First-principles data

At the HSE03 level, ZrPd2Al [Immm] shows a unit cell volume of 132.7 Å³ and a number of atoms in the cell of 8.